Simulation summary

When interstitial O in tetragonal Cd2OSe (I-42d, #122) is calculated with r2SCAN with HSE06 band edges, the trap depth E_c − E_t (+1/+2) is 0.76 eV, the trap level E_t − E_v (0/+1) is 0.30 eV and the trap depth E_c − E_t (0/+1) is 0.54 eV.

We ran r2SCAN with HSE06 band edges on Sn substituting for Tl in rhombohedral KTlO2 (R-3m, #166) (remark: further charges may be stable) and found that its trap depth E_c − E_t (0/+1) is 0.03 eV.

We ran r2SCAN with HSE06 band edges on interstitial N in monoclinic Ga3AlN4 (Pm, #6) (remark: further charges may be stable) and found that its trap depth E_c − E_t (+2/+3) is 3.62 eV, its trap depth E_c − E_t (+1/+2) is 3.51 eV, its trap level E_t − E_v (0/+1) is 2.06 eV and its trap depth E_c − E_t (0/+1) is 1.66 eV.

When Sb substituting for C in 3C-SiC (F-43m, #216) is calculated with r2SCAN with HSE06 band edges (remark: further charges may be stable), the trap depth E_c − E_t (0/+1) is 0.04 eV.

We ran r2SCAN with HSE06 band edges on F substituting for O in tetragonal rutile SnO2 (remark: further charges may be stable) and found that its trap depth E_c − E_t (0/+1) is 0.02 eV.

We ran HSE06 on a missing Th atom in rhombohedral ThNF (R-3m, #166) and found that its trap depth E_c − E_t (+1/+2) is 2.64 eV.